Computed values

DFT (r2SCAN) gives Li₂Tl₂GeTe₄ (Fmm2) an electronic band gap at the r2SCAN level without SOC of 0.77 eV. DFT (r2SCAN) predicts that Cs₃ReH₈ (I4̄2m) has an electronic band gap at the r2SCAN level without SOC of 2.18 eV. DFT (r2SCAN) gives Na₂SiN₂ (Pbcn) an electronic band gap at the r2SCAN level without SOC of 2.84 eV. DFT (r2SCAN) predicts that Rb₂MgBr₃Cl (Immm) has an electronic band gap at the r2SCAN level without SOC of 4.91 eV. DFT (r2SCAN) gives trimagnesium diarsenate (I4̄) an electronic band gap at the r2SCAN level without SOC of 4.22 eV. DFT (r2SCAN) predicts that Si₂NCl₅ (P2₁/c) has an electronic band gap at the r2SCAN level without SOC of 5.92 eV. DFT (r2SCAN) gives Tl₃Hg₂Cl₇ (I4/mmm) an electronic band gap at the r2SCAN level without SOC of 0.98 eV. DFT (r2SCAN) predicts that Fr₂LaInCl₆ (Fm3̄m) has an electronic band gap at the r2SCAN level without SOC of 3.14 eV. DFT (r2SCAN) predicts that C₁₂H₁₁ClN₄O₂ (P1̄) has an electronic band gap at the r2SCAN level without SOC of 2.91 eV. DFT (r2SCAN) gives NaBa3PaO6 (R-3c) an electronic band gap at the r2SCAN level without SOC of 3.95 eV. DFT (r2SCAN) gives C6H3Cl2OTl (P21/c) an electronic band gap at the r2SCAN level without SOC of 3.18 eV. DFT (r2SCAN) predicts that Ca₂BeP₂ (Cmc2₁) has an electronic band gap at the r2SCAN level without SOC of 0.12 eV. DFT (r2SCAN) predicts that RbAtBr₄ (C2/c) has an electronic band gap at the r2SCAN level without SOC of 2.13 eV. DFT (r2SCAN) predicts that zirconyl sulphate (Pnma) has an electronic band gap at the r2SCAN level without SOC of 4.31 eV. DFT (r2SCAN) gives ThSiO4 (P21/c) an electronic band gap at the r2SCAN level without SOC of 5.36 eV. DFT (r2SCAN) gives Cs₂Ag₂SrBr₆ (C2/m) an electronic band gap at the r2SCAN level without SOC of 3.10 eV.